r2SCAN+rVV10 with HSE06 band edges run on rhombohedral Al2O3 (01-12)/cubic BAs (110) interface finished: VBO (film − the substrate) = -4.54 eV, CBO (film − the substrate) = 1.90 eV
r2SCAN meta-GGA run on Ta2Nb3Ru3 in R3m, no. 160, 99Ru Mössbauer effect finished: average isomer shift relative to Ru metal = 0.02 mm/s
r2SCAN meta-GGA run on CaNi31 in I4/mmm, no. 139 finished: bulk modulus B = 192 GPa
r2SCAN+rVV10 run on C7H9BrClNO4 in P-1 finished: distance to the convex hull = 539 meV atom⁻¹, cohesive energy (E_coh) = 4.24 eV atom⁻¹, theoretical density = 1.96 g/cm3
r2SCAN meta-GGA run on MgVFe4 in F-43m, no. 216, on the lattice of MgTiFe4 (remark: doubtful) finished: lowest q = 0 optical phonon frequency ν_opt (minus sign if imaginary) = 150.8 cm^-1
r2SCAN+U run on Na2MnF4 in Pbam finished: EFG V_zz (Na) = 0.60 ×10²¹ V/m², sodium electric field gradient (EFG) asymmetry parameter = 0.90, magnitude of the Na quadrupole coupling constant = 1.51 MHz, position of the highest-frequency peak in the sodium NQR spectrum = 0.853 MHz, EFG V_zz (Mn) = 3.17 ×10²¹ V/m², manganese electric field gradient (EFG) asymmetry parameter = 0.84
r2SCAN+rVV10 run on amorphous Si45N30C25 at 2.381 g/cm³ (remark: a learned potential made the glass; this method failed its lab check; its conductivities tend to be low) finished: AF thermal conductivity at 100 K = 0.442 W/m-K, AF thermal conductivity at 150 K = 0.696 W/m-K, AF thermal conductivity at 200 K = 0.882 W/m-K, AF thermal conductivity at 250 K = 1.01 W/m-K, AF thermal conductivity at 400 K = 1.23 W/m-K, AF thermal conductivity at 500 K = 1.30 W/m-K
r2SCAN+rVV10 run on La4Bi2TeSe in P2/m, no. 10 finished: Se 4p PDOS at E_F (states/eV/Se atom) = 0.047
r2SCAN+rVV10 with HSE06 band edges run on hexagonal C (0001)/rhombohedral InGaZnO4 (11-20) contact (remark: this method failed a lab check: a barrier's change between two metals on one substrate) finished: Schottky barrier to the conduction band = 0.79 eV, Schottky barrier to the valence band = 2.20 eV
r2SCAN meta-GGA run on TiNbCo2Cu in P42/mnm finished: volume = 13.4 Å³ per atom
r2SCAN+D3(BJ) run on Bi2S2Se in R-3m, no. 166, +1.6% uniaxial strain along [1-100], other dimensions held finished: strain energy = 1.911 meV atom⁻¹, uniaxial normal stress (compression negative) = 1.395 GPa
r2SCAN+rVV10 with HSE06 band edges run on AgAuCl4 in C2/c, no. 15, Li_Ag defect finished: (+/0) thermodynamic transition level above the valence band edge = 0.23 eV, (+/0) thermodynamic transition level below the conduction band edge = 1.55 eV
r2SCAN meta-GGA run on BaTi2O5(100) surface in C2/m, no. 12, O termination above Ba, from the bulk band edges finished: surface ionization potential = 6.12 eV
r2SCAN+rVV10 shifted to the HSE06 gap run on Ba2ZnSnS5 in Cmc21, no. 36 finished: theoretical absorption edge offset above E_g = 0.35 eV, lowest photon energy with direct absorption coefficient α_dir ≥ 10 μm⁻¹ = 3.23 eV, direct contribution to the absorption coefficient at 589 nm = 1.6 per μm, maximum theoretical PV efficiency for a 0.5-micrometer-thick absorber (direct absorption only) = 23.4 %
r2SCAN meta-GGA run on film of Rh2Ge on ZnSe (001) finished: interfacial energy γ = 1.17 J/m^2
r2SCAN meta-GGA run on Ti2CrRh in P4/mmm finished: net spin moment = 0.21 μ_B/atom
r2SCAN+rVV10 run on Mo(110) on HfSiO4(100) (zircon structure) finished: interface spacing = 1.97 Å
r2SCAN meta-GGA run on Y6IrSe3S2 in C2/m finished: product of resistivity and electron mean free path along the least favourable axis = 41.5 ×10⁻¹⁶ Ω m²
r2SCAN+U run on BaCo2F6 in P-31m (remark: without LO-TO splitting) finished: highest optical phonon frequency at Γ = 448 cm^-1
r2SCAN meta-GGA run on Tm2O2(CN2) in P-3m1, no. 164 finished: minimum C–N interatomic distance = 1.23 Å, minimum Tm–O interatomic distance = 2.18 Å
r2SCAN+U and HSE06 run on MnP4O12 in P21, no. 4 finished: electronic dielectric constant = 2.78, ionic contribution to the dielectric constant = 2.89, refraction index = 1.67, optical birefringence = 0.136, sub-gap reflectivity R = 0.063, high-frequency polarizability α_∞ = 21.0 Å³ per formula unit
MACE-MPA-0 (machine-learned potential) run on CdHg4Se2Te3 in R3m, no. 160 (remark: without LO-TO splitting) finished: highest optical phonon frequency at Γ = 156 cm^-1
r2SCAN+rVV10 run on Tl3Y2PuTe6 in C2/m finished: EFG V_zz (Y) = 0.22 ×10²¹ V/m², yttrium electric field gradient (EFG) asymmetry parameter = 0.65
r2SCAN shifted to the HSE06 gap run on AgCuAl2S4 in I-42m finished: theoretical absorption edge offset above E_g = 0.08 eV, lowest photon energy with direct absorption coefficient α_dir ≥ 10 μm⁻¹ = 4.28 eV, direct contribution to the absorption coefficient at 589 nm = 0.00 per μm, maximum theoretical PV efficiency for a 0.5-micrometer-thick absorber (direct absorption only) = 8.5 %